First-principles data

Q: What does r2SCAN+rVV10 give for Ba3Ag2P4 (space group C2/m)?
A: The density is 5.56 g/cm³.

Q: What does r2SCAN meta-GGA give for Sc3ZrO6 (space group P21/m) (at 600 K)?
A: The median free path (heat carriers) is 8.2 nm, the median speed (heat carriers) is 3.8 km/s and the median lifetime (heat carriers) is 2.4 ps.

Q: What does r2SCAN meta-GGA give for Sr8MgCu2 (space group C2/m)?
A: The electrons per atom (filled shells, Cu 3d) is 9.9 and the band centre from the Fermi level (filled shells, Cu 3d) is -2.74 eV.

Q: What does r2SCAN+U give for LiAg2PuO4 (space group P2/m)?
A: The energy above hull is 44 meV/atom and the density is 7.65 g/cm³.

Task: estimate the r2SCAN+rVV10 result for amorphous As₃₄Ge₂₉Se₃₇ (remark: a learned potential made the glass).
Answer: density 4.680 g/cm³, Young's modulus 29.919 GPa, mean coordination 2.920, mean bond length 2.445 Å and formation energy -0.056 eV/atom

Q: What does r2SCAN meta-GGA give for AgScS₂ (space group R3m, no. 160)?
A: The nearest neighbours (Sc–S) is 2.59 Å and the nearest neighbours (Ag–S) is 2.81 Å.

Q: What does r2SCAN meta-GGA give for Y₆NiAs₂ (space group P6̄2m, no. 189)?
A: The site moments (Ni) is 0.22 μB.

Task: estimate the PBEsol+DMFT result for WPt6Ni (space group P4/mmm).
Answer: largest lasting moment of a d shell in the paramagnet 0.705 μB and largest instantaneous moment of a d shell 1.043 μB

Task: estimate the r2SCAN meta-GGA result for ZrCuGeSb (space group P4/nmm).
Answer: field gradient Vzz (Sb) 12.9 ×10²¹ V/m², field gradient's asymmetry (Sb) 0.00, quadrupole coupling size (Sb) 169 MHz and highest NQR line (Sb) 50.7 MHz

Q: What does r2SCAN+rVV10 give for Ba₁₂Sb₅P₂ (space group C2/m, no. 12)?
A: The electrons outside the atoms per formula unit is 0.21.

Q: What does r2SCAN+U give for Zn2CoTeO6 (space group C2/c)?
A: The hole mass (along c) is 17 m_e and the hole mass (along b) is 26 m_e.

Task: estimate the r2SCAN+rVV10 result for C10H12ClCuNO4 (space group P-1).
Answer: electron density of states mass 14 m_e, effective density of conduction states at 300 K 1.3e+21 per cm³, distance to the next conduction band of its spin 1.30 eV, hole density of states mass 21 m_e, effective density of valence states at 300 K 2.3e+21 per cm³ and distance to the next valence band of its spin 0.29 eV

Task: estimate the r2SCAN+SOC result for a (100)-oriented SnGe₄C surface (space group I4̄m2, no. 119) (7.6 Å thick hydrogen-passivated film).
Answer: density of states within about 0.2 eV of the Fermi level 0.037 states/eV per atom

Task: estimate the r2SCAN with spin–orbit coupling result for BiGaSe3 (space group Ama2).
Answer: valence spin splitting 69 meV, conduction spin splitting 17 meV and conduction spin splitting coefficient α 0.53 eV Å

Q: What does r2SCAN meta-GGA give for Ca₂Co₂Rh₂IrB₄ (space group Fmmm, no. 69)?
A: The reflectance (450 nm) is 42 %, the reflectance (550 nm) is 45 %, the reflectance (633 nm) is 47 % and the reflectance (650 nm) is 48 %.

Task: estimate the r2SCAN meta-GGA result for Pt₃ZnAl₂ (space group P4/mmm, no. 123).
Answer: width of hyperbolic range 0.00 eV and mean interband ε2 from 800 to 2500 nm 16

Task: estimate the r2SCAN meta-GGA result for Zr₆Zn₂₃Si (space group Fm3̄m, no. 225).
Answer: permittivity at 633 nm (ε1) 4.6 and permittivity at 633 nm (ε2) 24

Task: estimate the r2SCAN meta-GGA result for TaV₂/α-Ga₂O₃(0001).
Answer: interface energy -2.38 J/m²

Q: What does r2SCAN with spin–orbit coupling give for CB electrons in 21R-SiC?
A: The highest power factor over relaxation time (300 K) is 11 ×10¹⁰ W/(m K² s), the highest power factor over relaxation time (600 K) is 23 ×10¹⁰ W/(m K² s) and the highest power factor over relaxation time (900 K) is 40 ×10¹⁰ W/(m K² s).

Q: What does HSE06 hybrid DFT give for NpH2Cl8 (space group C2/m)?
A: The theoretical least direct gap is 2.42 eV.

Q: What does HSE06+D3 give for C₅FeO₅ (space group C2/c, no. 15)?
A: The electron effective mass is 3.14 electron masses.

Task: estimate the SOGGA result for Ti5C3P2 (space group R-3m).
Answer: density of states within about 0.2 eV of the Fermi level 0.526 states/eV per atom

Task: estimate the HSE06 hybrid DFT result for W incorporated on the Ti site (WTi) in amorphous Sr₀.₂Ti₀.₂O₀.₆ (site average) (remark: this method failed its lab check; a learned potential made the glass).
Answer: transition level above valence band (+2/+1) 3.27 eV, transition level below conduction band (+2/+1) 1.53 eV, transition level above valence band (+1/0) 3.77 eV, transition level below conduction band (+1/0) 1.03 eV, transition level above valence band (0/-1) 4.13 eV and transition level below conduction band (0/-1) 0.68 eV

Task: estimate the r2SCAN meta-GGA result for Pd₂Ag₅Au₄ (space group P2/m, no. 10).
Answer: absorption of a small sphere in water (400 to 700 nm) 24 μm²/μm³ and absorption of a small sphere in water (700 to 1350 nm) 4.6 μm²/μm³

Task: estimate the r2SCAN meta-GGA result for Cu₉Ti₂O₆(B₂O₅)₂(BO₃)₂ (space group P1̄, no. 2).
Answer: magnetic moment 0.00 μB per atom

Q: What does r2SCAN with HSE06 band edges give for Zn vacancy in MgZnS2 (space group P-4m2) (remark: further charges may be stable)?
A: The emission width at 300 K (electron capture at charge -1) is 0.42 eV.

Q: What does r2SCAN meta-GGA give for a (001)-oriented NaGaSi surface (space group P4/nmm, no. 129)?
A: The surface energy is 0.27 J/m².

Q: What does r2SCAN meta-GGA give for Y₂ScAl₆ (space group P6/mmm, no. 191)?
A: The mean interband ε2 from 800 to 2500 nm is 23.

Q: What does r2SCAN meta-GGA give for Sc₄GaCBi (space group Cmcm, no. 63)?
A: The plasma frequency is 1.03 eV, the rms Fermi velocity is 3.09 ×10⁵ m/s, the resistivity times mean free path is 154 ×10⁻¹⁶ Ω m², the lowest plasma frequency is 0.79 eV, the highest plasma frequency is 1.37 eV and the resistivity times mean free path along best axis is 99.4 ×10⁻¹⁶ Ω m².

Q: What does r2SCAN shifted to the HSE06 gap give for Gd2NCl3 (space group Pbcn)?
A: The refractive index at 589 nm (along a) is 2.04, the refractive index at 589 nm (along b) is 2.04 and the refractive index at 589 nm (along c) is 2.09.

Task: estimate the GW (G0W0@r2SCAN) result for antifluorite Rb₂O (space group Fm3̄m, no. 225).
Answer: theoretical band gap 3.13 eV

Task: estimate the r2SCAN meta-GGA result for CaAgAl₃ (space group Cmcm, no. 63).
Answer: absorption of a small sphere in water (400 to 700 nm) 13 μm²/μm³ and absorption of a small sphere in water (700 to 1350 nm) 6.5 μm²/μm³